Simulation summary

r²SCAN+rVV10 predicts that a Pt(111)/SnSe(100) [Pnma] junction (remark: this method failed a lab check: work of separation) has a work of separation of 1.58 J/m².

r²SCAN+rVV10 predicts that a tetragonal GeO2(100)/monoclinic Ga2O3(100) junction, lattice match 2 has a work of separation of 0.711 J/m², a shortest distance across of 1.84 Å and an interface dipole of 1.32 eV.

r²SCAN+rVV10 predicts that a Pd(111)/ZnGeO3(0001) junction (remark: this method failed a lab check: work of separation) has a work of separation of 1.49 J/m².

r²SCAN+rVV10 gives Fm-3m Al(100) on Cmcm Pd3Te2(110) a work of separation of 2.86 J/m², a shortest distance across of 2.41 Å and a contact potential of -0.691 eV.